First-principles data

C10H14Cd2Cl4CuN4O8 in P-1, triclinic; r²SCAN+rVV10; elastic modulus c24 9.9 GPa; elastic modulus c25 3.8 GPa; elastic modulus c26 0.4 GPa; elastic modulus c34 4.4 GPa; elastic modulus c35 8.7 GPa; elastic modulus c36 3.0 GPa
Ba2SrCu2 in P4/mbm; r²SCAN; elastic modulus c11 26.5 GPa; elastic modulus c12 14.0 GPa; elastic modulus c13 14.4 GPa; elastic modulus c33 33.9 GPa; elastic modulus c44 12.5 GPa; elastic modulus c66 10.9 GPa
Ga3La2Si in Pmm2, orthorhombic; r²SCAN; elastic modulus c11 176 GPa; elastic modulus c12 42.3 GPa; elastic modulus c13 40.5 GPa; elastic modulus c22 119 GPa; elastic modulus c23 41.5 GPa; elastic modulus c33 180 GPa
In5PtPdSr in Imm2, orthorhombic; r²SCAN; elastic modulus c11 98.7 GPa; elastic modulus c12 54.9 GPa; elastic modulus c13 37.0 GPa; elastic modulus c22 122 GPa; elastic modulus c23 60.2 GPa; elastic modulus c33 107 GPa
C2H18N8O8P2 in P-1, triclinic; r²SCAN+rVV10; elastic modulus c44 4.7 GPa; elastic modulus c55 13.8 GPa; elastic modulus c66 24.2 GPa; elastic modulus c14 4.7 GPa; elastic modulus c15 1.9 GPa; elastic modulus c16 -13.0 GPa
Hf3ScS6 in C2/m, monoclinic; r²SCAN; elastic modulus c11 151 GPa; elastic modulus c12 38.4 GPa; elastic modulus c13 54.1 GPa; elastic modulus c22 177 GPa; elastic modulus c23 55.9 GPa; elastic modulus c33 134 GPa
Co2YbGe2 in I4/mmm, tetragonal; r²SCAN; elastic modulus c11 188 GPa; elastic modulus c12 44.0 GPa; elastic modulus c13 62.0 GPa; elastic modulus c33 187 GPa; elastic modulus c44 79.0 GPa; elastic modulus c66 88.7 GPa
AuPt3Ba2Si4 in P-4m2, tetragonal; r²SCAN; elastic modulus c11 169 GPa; elastic modulus c12 68.3 GPa; elastic modulus c13 74.4 GPa; elastic modulus c33 115 GPa; elastic modulus c44 60.5 GPa; elastic modulus c66 24.9 GPa